DFT results

Gd4N2Se2S (C2/m) by DFT-r2SCAN → electrons per atom (filled shells, Se 4p) 4.7, band centre from the valence band top (filled shells, Se 4p) -1.80 eV, electrons per atom (filled shells, S 3p) 4.7, band centre from the valence band top (filled shells, S 3p) -2.86 eV
Na3ScSi2O7 (Pnma) by r²SCAN shifted to the HSE06 gap → refractive index at 589 nm (along a) 1.63, refractive index at 589 nm (along b) 1.63, refractive index at 589 nm (along c) 1.64
Ca1 Fe1 O8 P2 Sr1 (P-1, No. 2), at T = 600 K by r²SCAN+U → lattice thermal conductivity (a) 1.3 W/(m K), lattice thermal conductivity (b) 1.4 W/(m K), lattice thermal conductivity (c) 1.3 W/(m K)
Ru2HfGa (Fm-3m) by DFT-r2SCAN → absorption of a small sphere in water (400 to 700 nm) 11 μm²/μm³, absorption of a small sphere in water (700 to 1350 nm) 8.0 μm²/μm³
potassium gold mercury oxide K6Au2HgO (C2/m, No. 12) by DFT-r2SCAN → calculated band gap with spin-orbit coupling 0.00 eV
TaSe3(001) on a SrMoO4(101) substrate by r²SCAN+rVV10 (remark: this method failed a lab check: work of separation) → work of separation 0.33 J/m²
niobium indium sulfide Nb6InS8 (P3, No. 143), selenium-on-sulfur substitution (site 4 of 4), x_Se = 12.5% by DFT-r2SCAN → density of states within about 0.4 eV of the Fermi level 0.294 states/eV per atom
Sc2Ir3Al9 (Cmcm) by DFT-r2SCAN → interband ε2 (3 eV) 18, interband ε2 (5 eV) 11
ZnSe(100)/InGaAs2(001) [zincblende (100)] interface, lattice match 3 by DFT-HSE06 (remark: not checked against measurements) → valence offset (film less substrate) -0.60 eV, conduction offset (film less substrate) 1.15 eV
Sr2ScRh4Sb3 (P-4m2) by DFT-r2SCAN → absorption of a small sphere in water (400 to 700 nm) 17 μm²/μm³, absorption of a small sphere in water (700 to 1350 nm) 7.6 μm²/μm³
Ba2SnSe2S2 (P21/m), electrons by HSE06 + SOC → Seebeck coefficient at 300 K (doping 1e+18 per cm³) -391 μV/K, Seebeck coefficient at 300 K (doping 1e+19 per cm³) -204 μV/K, Seebeck coefficient at 300 K (doping 1e+20 per cm³) -82 μV/K, Seebeck coefficient at 300 K (doping 1e+21 per cm³) -41 μV/K
potassium lead thorium telluride K2PbTh2Te6 (C2/m, No. 12) by r²SCAN+rVV10 → electrons per atom (filled shells, K 3p) 6.0, band centre from the valence band top (filled shells, K 3p) -13.48 eV, electrons per atom (filled shells, Pb 6s) 2.0, band centre from the valence band top (filled shells, Pb 6s) -6.88 eV, electrons per atom (filled shells, Pb 6p) 1.7, electrons per atom (filled shells, Th 6d) 2.4
chromium ruthenium silicide CrRu7Si8 (R3, No. 146) by DFT-r2SCAN → shear modulus 118 GPa, Young's modulus 300 GPa
lead(IV) oxide (C2/m, No. 12), at T = 600 K by DFT-r2SCAN → median speed (heat carriers along the best direction) 2.0 km/s, median lifetime (heat carriers along the best direction) 6.1 ps
Bi2Se (P-3m1), (01-12) surface, ending in Bi over Bi and Bi by r²SCAN+rVV10 → work function 4.02 eV
Au2Ag6Sb, (010) film, about 13 Å thick (on the ordered crystal's own axes), with Hg for the outermost Ag by mBEEF → work function 4.56 eV
B2 Cs2 La1 Li1 O6 (Pbcm, No. 57) by DFT-r2SCAN → quadrupole coupling size (Li) 0.110 MHz, highest NQR line (Li) 0.056 MHz, field gradient Vzz (La) -17.2 ×10²¹ V/m², field gradient's asymmetry (La) 0.31, quadrupole coupling size (La) 85.8 MHz, highest NQR line (La) 18.2 MHz
C4 Cl4 S3 (P-1, No. 2) by r²SCAN+rVV10 → electron density of states mass 7.1 m_e, effective density of conduction states at 300 K 4.7e+20 per cm³, distance to the next conduction band 0.00 eV, hole mass 5.9 m_e, hole density of states mass 5.5 m_e, effective density of valence states at 300 K 3.2e+20 per cm³
Hg2 S3 Se1 Zn2 (Cm, No. 8), bismuth-on-selenium substitution, 1 out of 4 by r²SCAN+rVV10 (remark: doubtful: the moment doesn't fit the electron count, so bands are partly filled on this k-mesh) → net spin moment of the cell 0.778 μB, largest spin moment on one atom 0.186 μB
(-112) Al1 Dy1 Ga1 O6 Y1 surface (P-1, No. 2) by DFT-r2SCAN → surface energy 1.56 J/m²
As1 Ca4 Cl1 Te2 (I4/mmm, No. 139) by PET-MAD-S 1.6 (machine-learned potential) → lowest optical phonon at the zone centre (negative if imaginary) 23.89 cm⁻¹
strontium ruthenium oxide Sr7Ru4O19 (C2/m, No. 12) by DFT-r2SCAN → rms displacement along one axis at 298 K (Sr) 0.090 Å, rms displacement along one axis at 298 K (Ru) 0.064 Å, rms displacement along one axis at 298 K (O) 0.105 Å
Ag2BiO3 (Pnn2) by DFT-HSE06 → electronic permittivity 6.83, refractive index 2.61, birefringence 0.105, reflectance below the gap 0.199, electronic polarisability 14.4 Å³ per formula unit
zinc(II) sulfide (R3m, No. 160) by DFT-r2SCAN → nearest neighbours (Zn–S) 2.33 Å